Simulation summary

r2SCAN+SOC gives LaTiGe3 in P63/mmc (remark: The undoped crystal's own electrons and holes change the coefficient by 10 μV/K or more up to 10²¹ per cm³ at 300 K, up to 10²¹ at 600 K and up to 10²¹ at 900 K, and the second set's often at heavier doping and lower temperature too. Those values, of which some even have their sign reversed, hang on the overlap, and on giving electrons and holes the same relaxation time. HSE06 gives these bands no gap) a undoped conductivity over relaxation time (a, 300 K) of 140 ×10¹⁸ per Ω m s, a undoped conductivity over relaxation time (a, 600 K) of 150 ×10¹⁸ per Ω m s, a undoped conductivity over relaxation time (a, 900 K) of 150 ×10¹⁸ per Ω m s, a undoped conductivity over relaxation time (c, 300 K) of 150 ×10¹⁸ per Ω m s, a undoped conductivity over relaxation time (c, 600 K) of 160 ×10¹⁸ per Ω m s and a undoped conductivity over relaxation time (c, 900 K) of 160 ×10¹⁸ per Ω m s.
r²SCAN gives Sr3InB3O9 in #148 an electronic permittivity of 3.10, an ionic permittivity of 7.30, a refractive index of 1.76, a birefringence of 0.029, a reflectance below the gap of 0.076 and an electronic polarisability of 19.4 Å³ per formula unit.
r2SCAN+rVV10 gives PdPb2CsBr8 in #2 a sizes of spin moments (with spin-orbit coupling, Pd) of 0.47 μB.
GGA-PBEsol predicts that wurtzite aluminum nitride in #186 has a mean electron mass of 0.29 m_e.
r2SCAN+rVV10 predicts that a vertical MoSi2N4/SnS heterostructure of monolayers has a binding energy of 17.7 meV/Å², a spacing of 3.44 Å and an interface dipole of -0.211 eV.
r2SCAN+rVV10 predicts that amorphous Si0.57Hf0.29Pb0.14O1.86 (remark: a learned potential made the glass; this method failed its lab check; its conductivities tend to be low) has a Allen-Feldman thermal conductivity at 300 K of 0.529 W/(m K) and a thermal diffusivity at 300 K of 0.277 mm²/s.
r²SCAN gives Ba2ScGaO5 in Imma (at 300 K) a lattice thermal conductivity within one 100 nm grain (a) of 3.2 W/(m K), a lattice thermal conductivity within one 100 nm grain (b) of 1.9 W/(m K) and a lattice thermal conductivity within one 100 nm grain (c) of 2.3 W/(m K).
r²SCAN predicts that TiTaMn in Imma has an interband ε2 (3 eV) of 20 and an interband ε2 (5 eV) of 12.
r2SCAN+U shifted to the HSE06 gap predicts that MoCdRbF6 in #74 has a refractive index at 589 nm (along a) of 1.51, a refractive index at 589 nm (along b) of 1.50 and a refractive index at 589 nm (along c) of 1.51.
r²SCAN predicts that PtScSi2 in #62 has a mean Bader basin volume (Sc) of 10.9 Å³, a mean Bader basin volume (Pt) of 24.4 Å³ and a mean Bader basin volume (Si) of 16.3 Å³.
HSE predicts that EuCs2F5 in #12 has a calculated band gap of 5.13 eV.
r²SCAN gives In3YCa2 in #123 a shear modulus of 23.8 GPa, a Young's modulus of 60.5 GPa, a Poisson ratio of 0.27, a density of 5.14 g/cm³, a hydrostatic bulk modulus of 44.4 GPa and a universal anisotropy index of 3.6.
r²SCAN predicts that lead replacing germanium or silicon at the interface between the Ge layer and the Si0.25Ge0.75(001) substrate (0.79 × 10¹⁴ atoms per square centimeter) (remark: the alloy is an ordered stand-in) has a segregation energy (from the interior of Si0.25Ge0.75) of 0.00 eV, a segregation energy (from the interior of Ge) of -0.01 eV and a shift of the band offsets (Ge less Si0.25Ge0.75) of 0.00 eV.
r²SCAN gives ZnAg6Mg8 in #148 a permittivity at 633 nm (ε1) of -14 and a permittivity at 633 nm (ε2) of 11.
BLYP gives orthoferrite SmFeO3 (remark: in its own antiferromagnetic order; 4f moments left out) a net moment of 0.00 μB/atom. Experiment gives it a saturation moment per atom of 0.0082 μB (orthoferrite, in a saturating field, weak ferromagnetic moment of canted antiferromagnet).
r2SCAN+rVV10 gives Tl2GeO3 in Cmc21 a rms displacement along one axis at 298 K (Tl) of 0.134 Å, a rms displacement along one axis at 298 K (Ge) of 0.098 Å and a rms displacement along one axis at 298 K (O) of 0.134 Å.
r²SCAN gives AlSbO4 in Pnc2 a quadrupole coupling size (Sb) of 161 MHz and a highest NQR line (Sb) of 47.0 MHz.
r²SCAN predicts that the (1 0 5) surface plane of SnMn2YSi in #107 has a surface energy of 1.15 J/m2.
r²SCAN gives Zn11Gd3 in #71 an energy of formation of -0.35 eV/atom.
r²SCAN gives NiYSiC in #129 a mean interband ε2 from 800 to 2500 nm of 18.
PET-OMAD-S (machine-learned potential) predicts that TiTaSi3C5 in #8 (ε_[001] = +2%, uniaxial) has a volume of 11.7 Å³/atom.
HSE06+SOC predicts that holes in Ta2O5 in C2 has a Seebeck coefficient at 300 K (doping 1e+18 per cm³) of 567 μV/K, a Seebeck coefficient at 300 K (doping 1e+19 per cm³) of 371 μV/K, a Seebeck coefficient at 300 K (doping 1e+20 per cm³) of 192 μV/K and a Seebeck coefficient at 300 K (doping 1e+21 per cm³) of 87 μV/K.
PET-OMat-S (machine-learned potential) predicts that Sn2Ga4PtPdCa2 in #38 has a bulk modulus of 64 GPa.
r²SCAN gives Pt3Sr2Si5 in #72 a states at the Fermi level of 0.28 per eV per atom.
r2SCAN+U predicts that MoZr2Ba3O9 in #12 has a shear modulus of 94.3 GPa, a Young's modulus of 238 GPa, a Poisson ratio of 0.26, a density of 6.39 g/cm³, a hydrostatic bulk modulus of 166 GPa and a universal anisotropy index of 0.22.
r²SCAN gives Ni2MnSi in P4/mmm a resistivity times mean free path along worst axis of 32.2 ×10⁻¹⁶ Ω m².
r²SCAN predicts that MgY3La3S8 in #166 has a plasma frequency of 3.97 eV, a rms Fermi velocity of 7.38 ×10⁵ m/s, a resistivity times mean free path of 23.9 ×10⁻¹⁶ Ω m², a lowest plasma frequency of 3.91 eV, a highest plasma frequency of 4.00 eV and a resistivity times mean free path along best axis of 23.7 ×10⁻¹⁶ Ω m².
GGA-PBEsol predicts that MgBaAsBr in #129 (under biaxial strain of +2% in the (110) plane) has a lowest optical phonon at the zone centre (negative if imaginary) of 35.01 cm⁻¹, a mean electronic relative permittivity of 7.268 and a long-wavelength refractive index (mean over directions) of 2.696.
r²SCAN gives AlSb(001) with an Os overlayer an interface energy of 1.53 J/m².
r²SCAN gives V3LaSr3O12 in #8 a mean electron mass of 5.20 m_e.
r2SCAN+rVV10 with HSE06 band edges gives Cd vacancy in MgCd2Te3 in Cc (site 4a at 0.0 0.25 0.5) (remark: further charges may be stable) a transition level above valence band (+2/0) of 0.27 eV, a transition level below conduction band (+2/0) of 1.88 eV, a transition level above valence band (-1/-2) of 1.00 eV and a transition level below conduction band (-1/-2) of 1.15 eV.
DFT-LDA gives Zn substituting for Cu in a sheet of CuC4N2H4Cl2 (1 in 4) (remark: doubtful: the run may have ended in a false, metastable or unconverged electronic or spin state) a calculated widest gap near the Fermi level of 0.790 eV and a calculated gap between filled and empty levels of 0.000 eV.